Computed values

Co₃Fe [Pm3̄m], Pd as a dilute alloying solute by r2SCAN meta-GGA -> solution energy of Pd 0.22 eV, enthalpy of dissolution per Pd atom at saturation 0.29 eV, volume change per Pd solute atom 4.3 Å³